| Formula | Symmetry | Theory | Remark | Result |
|---|---|---|---|---|
| V3W13SnAs | P4mm, #99 | r²SCAN | the magnetic order is undecided | magnetic moment 0.00 μB/formula unit |
| half-Heusler niobium iron antimonide | - | LDA | - | magnetic moment 0.00 μB per formula unit |
| Na3OsO4(OH)2 | P21/m | r²SCAN | - | magnetic moment per formula unit 0.00 μB |
| Rb2CaV3F12 | R-3m, #166 | r²SCAN+U | - | magnetic moment per formula unit 7.00 μB |
| NaLiZnP2O7 | P2_1/c, #14 | r²SCAN | - | magnetic moment 0.00 μB per formula unit |
| Bi2Hf5S13 | P2/m, #10 | r²SCAN+rVV10 | - | total spin moment 0.00 μB per formula unit |
| Ba3SiTeS4 | I4/mcm | HSEsol | - | total spin moment 0.00 μB per formula unit |
| CrFe7 | I4/mmm, #139 | r²SCAN | - | total magnetic moment 14.8 μB/formula unit |
| alpha-PbO2-type stannic oxide | Pbcn, #60 | r²SCAN | - | net magnetic moment per formula unit 0.00 μB |
| LiWO3(OH)·H2O | Pc, #7 | r²SCAN+rVV10 | - | magnetic moment per formula unit 0.00 μB |
| EuAu2In4 | Pnma | r²SCAN | the magnetic order is undecided | total spin moment 0.00 μB per formula unit |
| Ta3NbGa2C2 | P3m1 | r²SCAN | - | net magnetic moment 0.00 μB/formula unit |
| Mn16O48ICl15 | Pm | HSE06+D3 | - | total spin moment 0.00 μB per formula unit |
| Ti6ZnSn | Pm-3, #200 | r²SCAN | - | net magnetic moment per formula unit 0.00 μB |
| Rb4LiSn8TeI2BrCl16 | P1, #1 | HSEsol | - | net moment 0.00 μB/formula unit |
| Y2CuS2Te2O14 | P-1 | B3LYP | other calculations of this phase find no net moment | magnetic moment per formula unit 1.00 μB |
| NbW2Te2Se4 | P3m1, #156 | r²SCAN+rVV10 | - | magnetic moment 0.85 μB/formula unit |
| LiMgF3 | R-3c | r²SCAN0 | - | net magnetic moment 0.00 μB/formula unit |
| Hg2BiI | I-42d, #122 | r²SCAN+rVV10 | - | net moment per formula unit 0.00 μB |
| SrCa4O5 | C2/m, #12 | r²SCAN | - | net moment 0.00 μB/formula unit |
| Ra3NiO5 | I4/mcm | r²SCAN+U | - | net moment 4.00 μB per formula unit |
| cuprite (dicopper oxide) | - | r²SCAN+rVV10 | - | magnetic moment per formula unit 0.00 μB |
| CoGa15Si16O48 | P31m, #157 | PBE0 | the magnetic order is undecided | magnetic moment 2.00 μB/formula unit |
| LaNiO2 | P4/mmm, #123 | r²SCAN | other calculations of this phase find no net moment | total spin moment 0.93 μB per formula unit |
| NH4AgCl4 | P-4, #81 | vdW-DF-cx | - | total magnetic moment per formula unit 0.00 μB |
| CaSnI4 | Pmm2, #25 | rev-vdW-DF2 | - | net magnetic moment 0.00 μB/formula unit |
| CuCrTe2 | P-4m2, #115 | rev-vdW-DF2 | another spin order may be lower | magnetic moment per formula unit 3.0 μB |
| AuAl | P2_13, #198 | r²SCAN | - | total spin moment 0.00 μB/formula unit |
| FeHfNS2 | P321, #150 | r²SCAN+rVV10 | - | net moment 0.00 μB/formula unit |
| UNI | P4/nmm, #129 | HSE06+D3(BJ) | - | total magnetic moment 2.00 μB per formula unit |
| NaIr2GaAs | P4/nmm, #129 | r²SCAN | - | net magnetic moment 0.00 μB per formula unit |
| Ni3Zn | Pm-3m | GGA-PBEsol | - | total spin moment 1.23 μB per formula unit |